{"formula": "PdRuAs2S2", "sg": "P21", "xc": "r2SCAN+rVV10", "total magnetic moment [μB per formula unit]": 0.00}
{"formula": "tetragonal ZrOF2", "sg": "P4/mmm", "xc": "PBE", "total magnetic moment [μB per formula unit]": 0.00}
{"formula": "tetragonal Cr31Rh5Al4", "sg": "P4/mmm", "xc": "r2SCAN", "total magnetic moment [μB per formula unit]": 3.38}
{"formula": "ZrNi5B2", "sg": "C2/m", "xc": "r2SCAN", "total magnetic moment [μB per formula unit]": 0.00}
{"formula": "cubic BaSrAlRuO6", "sg": "F-43m", "xc": "HSE06", "total magnetic moment [μB per formula unit]": 0.00}
{"formula": "monoclinic LiV2(PO4)(P2O7)", "sg": "C2", "xc": "r2SCAN+U", "total magnetic moment [μB per formula unit]": 4.00}
{"formula": "monoclinic Rb4PtCrSe4", "sg": "P21", "xc": "PBE", "total magnetic moment [μB per formula unit]": 0.00}
{"formula": "triclinic Cu2Zn3O2(AsO4)2", "sg": "P-1", "xc": "r2SCAN+U+rVV10", "total magnetic moment [μB per formula unit]": 0.00}
{"formula": "rhombohedral PtTe6", "sg": "R-3", "xc": "r2SCAN+rVV10", "total magnetic moment [μB per formula unit]": 0.00}
{"formula": "trigonal ScZr2C2N", "sg": "P-3m1", "xc": "r2SCAN", "total magnetic moment [μB per formula unit]": 0.00}
{"formula": "tetragonal BaNi2Sn2O7", "sg": "I4/mmm", "xc": "PBEsol+U", "remark": "not the ground state", "total magnetic moment [μB per formula unit]": 4.00}
{"formula": "monoclinic Co2Pt5Ni3", "sg": "C2/m", "xc": "SOGGA", "remark": "another spin order may be lower", "total magnetic moment [μB per formula unit]": 7.89}
{"formula": "monoclinic ThO(TeO3)", "sg": "P21/c", "xc": "r2SCAN+D4", "total magnetic moment [μB per formula unit]": 0.00}
{"formula": "cuspidine-type Gd4Ga2O9", "xc": "r2SCAN", "remark": "the magnetic order is undecided", "total magnetic moment [μB per formula unit]": 0.00}
{"formula": "orthorhombic BeGeN2", "sg": "Pbam", "xc": "r2SCAN", "total magnetic moment [μB per formula unit]": 0.00}
{"formula": "Cs2LiMnCl6", "sg": "I4/mmm", "xc": "r2SCAN+U", "total magnetic moment [μB per formula unit]": 4.0}
{"formula": "Cs2PdO2", "sg": "Cmcm", "xc": "PBE", "total magnetic moment [μB per formula unit]": 0.00}
{"formula": "tetragonal Fe4Cd3Ge", "sg": "P4/mmm", "xc": "PBEsol+SOC", "remark": "another spin order may be lower", "total magnetic moment [μB per formula unit]": 7.25}
{"formula": "orthorhombic CsNaTiO3", "sg": "Cmcm", "xc": "r2SCAN+rVV10", "total magnetic moment [μB per formula unit]": 0.00}
{"formula": "cubic Mn3CrO6", "sg": "Ia-3", "xc": "PBE0", "total magnetic moment [μB per formula unit]": 0.00}
{"formula": "tetragonal SmCuGe", "sg": "P4/nmm", "xc": "PBEsol", "remark": "not the ground state", "total magnetic moment [μB per formula unit]": 5.75}
{"formula": "monoclinic Sc8CoAu2", "sg": "C2/m", "xc": "r2SCAN", "total magnetic moment [μB per formula unit]": 0.97}
{"formula": "trigonal Cs2PuCl6", "sg": "P-3m1", "xc": "r2SCAN", "total magnetic moment [μB per formula unit]": 4.00}
{"formula": "orthorhombic WV3O8", "sg": "Cmmm", "xc": "PBE", "remark": "other calculations of this phase find no net moment", "total magnetic moment [μB per formula unit]": 4.95}
{"formula": "monoclinic Ge2SiS6", "sg": "C2/c", "xc": "r2SCAN+rVV10", "total magnetic moment [μB per formula unit]": 0.00}
{"formula": "cubic Hf2Os6B", "sg": "Fm-3m", "xc": "r2SCAN", "total magnetic moment [μB per formula unit]": 0.00}
{"formula": "tetragonal MnPd4Cu3", "sg": "P4/mmm", "xc": "LDA", "remark": "other calculations of this phase find no net moment", "total magnetic moment [μB per formula unit]": 4.36}
{"formula": "SrYAl3O7", "sg": "Cmm2", "xc": "r2SCAN", "total magnetic moment [μB per formula unit]": 0.00}
{"formula": "orthorhombic BaCaYAlPo5", "sg": "Cmc21", "xc": "r2SCAN+rVV10", "total magnetic moment [μB per formula unit]": 0.00}
{"formula": "monoclinic CsTiTe2", "sg": "C2/c", "xc": "r2SCAN+SOC", "total magnetic moment [μB per formula unit]": 1.00}
{"formula": "orthorhombic CsAgCl2", "sg": "Amm2", "xc": "r2SCAN+rVV10", "total magnetic moment [μB per formula unit]": 0.00}
{"formula": "Co2Cu2Ni", "sg": "C2/m", "xc": "optB88-vdW+SOC", "remark": "another spin order may be lower", "total magnetic moment [μB per formula unit]": 3.67}